ReIr5 (Cmmm), +3% biaxial strain in the (001) plane
functional: r2SCAN meta-GGA
lowest optical phonon frequency at Γ (imaginary shown as negative): 63.35 cm^-1

cubic TaFe4Ni intermetallic (No. 216)
functional: r²SCAN + spin-orbit coupling
μ₀M_spin: 1.42 T

NiSi(010)/Si(001) interface with As substituted for Si, areal density 1.69 × 10¹⁴ cm⁻²
functional: HSE06 hybrid DFT
remark: a nearly equal site gives another shift; an idealized interface; the same calculation in r2SCAN failed its lab check
energy on the substitutional site in the interior of Si relative to the main interface site: 0.65 eV
energy difference ΔE (substitutional site in the 3rd Si atomic plane minus main interfacial site): 0.13 eV
energy for Si-site substitution in the second atomic layer of Si with respect to the main interfacial site: 0.04 eV
relative energy E_rel on a lattice site in the 1st atomic plane of Si (main interface site taken as zero): 0.00 eV
energy at the Si site in bulk NiSi relative to the main interface site: 0.81 eV

monoclinic TiNbSbO6 (No. 9), element: O
functional: r²SCAN, initial state alone
average O 1s binding energy in the initial-state approximation: 527.34 eV
site-to-site spread (max − min) of O 1s binding energies in the initial-state approximation: 0.50 eV

LaBS3 (Pna21), holes
functional: r²SCAN + spin-orbit coupling
Seebeck coefficient (1e+18 cm⁻³ doping, 300 K): 730 uV/K
Seebeck coefficient (1e+19 cm⁻³ doping, 300 K): 532 uV/K
Seebeck coefficient (1e+20 cm⁻³ doping, 300 K): 336 uV/K
Seebeck coefficient (1e+21 cm⁻³ doping, 300 K): 150 uV/K

cubic RbK2P (rubidium potassium phosphide) (No. 225)
functional: DFT (PBEsol)
conduction-band effective mass: 0.15 m_0

hexagonal DyMn6Ge6 (dysprosium manganese germanide) (No. 191)
functional: r2SCAN meta-GGA
ħω_p: 2.05 eV
Fermi velocity v_F (rms): 3.20 ×10⁵ m/s
λ × ρ_0: 39.0 ×10⁻¹⁶ Ω m²
lowest Drude plasma frequency: 1.25 eV
plasma frequency along the direction where it is highest: 2.35 eV
product of resistivity and electron mean free path along the most favourable axis: 30.3 ×10⁻¹⁶ Ω m²

monoclinic ScSeS (No. 12), 600 K
functional: r2SCAN meta-GGA
percentage ratio of third-order to harmonic forces under classical thermal sampling: 27
4ph percentage of the scattering rate of heat-carrying modes: 17
wave-like tunneling share of κ_L in percent: 6

HfSSe (Pmn21)
functional: r²SCAN+D3(BJ)
lowest optical phonon frequency at Γ (imaginary shown as negative): 15.93 cm^-1

orthorhombic CsRbAl6Ge2Sb4 (No. 31)
functional: r2SCAN meta-GGA
phonon thermal conductivity κ_ph in the direction where it is highest, from the Boltzmann equation with r2SCAN at 300 K: 7.32 W m⁻¹ K⁻¹

orthorhombic YTeBr (No. 59), biaxially strained by +2% in the (001) plane, cell otherwise fixed
functional: HSE06+D3
lowest optical phonon frequency at Γ (imaginary shown as negative): 49.57 cm^-1

orthorhombic Sc4CoCu2 intermetallic (No. 65)
functional: r²SCAN + spin-orbit coupling
anisotropy constant K: 0.078 MJ/m³
magnetocrystalline anisotropy energy: 0.063 meV per magnetic atom

monoclinic Cu2CdGeSeS3 (No. 8), (010) facet, outermost layer a half layer of CuS, subsurface CdGeSeS, from the bulk band edges
functional: r2SCAN meta-GGA
surface ionization potential: 5.7 eV

triclinic C11H8Br3O7Re (No. 2)
functional: HSE06 hybrid DFT
calculated electronic band gap: 2.7 eV

monoclinic Cs3NpO2Cl4 (No. 15)
functional: r²SCAN+U
occupation n_5p per Cs atom: 6.0
centroid of the occupied Cs 5p PDOS (E_VBM = 0): -7.34 eV
occupation n_6d per Np atom: 1.6
centroid of the occupied Np 6d PDOS (E_VBM = 0): -3.41 eV
occupation n_5f per Np atom: 3.9
centroid of the occupied Np 5f PDOS (E_VBM = 0): -1.19 eV

Au2AgZn (P4/mmm), at 6 GPa
functional: HSE06 hybrid DFT
lowest optical phonon frequency at Γ (imaginary shown as negative): 73.43 cm^-1

trigonal Ge3TeSSe4 (No. 156)
functional: rev-vdW-DF2
formation energy from the elements: -0.1 eV atom⁻¹

Sr2AgScO4 (P4/mmm)
functional: r2SCAN meta-GGA
formation energy from the elements: -2.7 eV atom⁻¹

cubic AgMn7O12 (silver manganese oxide) (No. 204)
functional: r²SCAN+U
occupation n_4d per Ag atom: 9.9
band center ε_4d − E_F of occupied Ag states: -1.75 eV
occupation n_3d per Mn atom: 4.9
band center ε_3d − E_F of occupied Mn states: -4.57 eV
occupation n_2p per O atom: 5.0
band center ε_2p − E_F of occupied O states: -4.16 eV

orthorhombic CaLaNiCu intermetallic (No. 38), -4.5% strain applied along the [001] axis
functional: HSEsol
electronic density of states near the Fermi level (within about 0.2 eV): 0.562 states/eV per atom
average Fermi velocity: 4.197 10⁵ m/s
E_strain: 5.090 meV per atom
uniaxial tensile stress (negative in compression): -1.764 GPa

orthorhombic BaCa3O4 (barium calcium oxide) (No. 65)
functional: MACE-MPA-0 (machine-learned potential)
volume per atom: 16 Å³/atom

hexagonal Sb3Te4 (No. 176)
functional: DFT (PBEsol)
formation energy from the elements: 0.0 eV atom⁻¹

Li2HgTl (P4/mmm), (102) surface
functional: r²SCAN+rVV10
surface energy γ: 0.7 J/m2

CsRb4P4 (C2/m)
functional: r²SCAN+rVV10
volume per atom: 31 Å³/atom

orthorhombic Pt3V2Se8 (platinum vanadium selenide) (No. 55)
functional: r2SCAN meta-GGA
bulk modulus B_0: 34 GPa

rhombohedral LaPt2Si (lanthanum platinum silicide) (No. 166)
functional: DFT (PBEsol)
volume per atom: 20 Å³/atom

Y4RhPd3 (Pmm2)
functional: r2SCAN meta-GGA
hyperbolic spectral bandwidth Δ(ħω): 0.00 eV
mean imaginary part of the interband dielectric function from 800 to 2500 nm: 23

hexagonal Ir6Sn5B2 (iridium tin boride) (No. 189), (11-20) facet, outermost layer Sn2B2, subsurface 4 Ir
functional: r2SCAN meta-GGA
workfunction: 4.6 eV

rhombohedral Ba4ZrTi3O12 (barium zirconium titanium oxide) (No. 166), conduction-band electrons
functional: HSE06 + spin-orbit coupling
largest ratio of power factor to scattering time at 600 K: 13 ×10¹⁰ W/(m K² s)
largest ratio of power factor to scattering time at 900 K: 25 ×10¹⁰ W/(m K² s)

trigonal CdZn4S5 (cadmium zinc sulfide) (No. 156), S monovacancy, 1b site (1/3, 2/3, 0.77), under the growth conditions most favorable for the defect
functional: r²SCAN with HSE06 band edges
remark: further charges may be stable
charge-state +2 formation energy (E_F at the VB maximum): -0.42 eV
charge-state 0 formation energy (E_F at the VB maximum): 2.46 eV

orthorhombic LaSn2 intermetallic (No. 65)
functional: r2SCAN meta-GGA
Tc with μ* = 0.10: 1.4 K
Tc with μ* = 0.16: 0.47 K

LiAc4RhO8 (Cmmm)
functional: r²SCAN shifted to the HSE06 gap
calculated E_onset − E_g: 0.03 eV
optical absorption edge at 10 μm⁻¹ (direct transitions only): 2.70 eV
α at 589 nm (direct transitions only): 0.025 per μm
theoretical maximum power conversion efficiency of a 0.5 μm thick solar cell from direct absorption: 11.2 %